Simulation summary

| compound | symmetry | functional | net magnetic moment [μB per atom] |
|---|---|---|---|
| sodium cobalt selenide (Na₂CoSe₂) | Ibam | r²SCAN | 0.0 |
| gallium sulfide (Ga₃S₄) | P4̄3m | r²SCAN+rVV10 | 0.0 |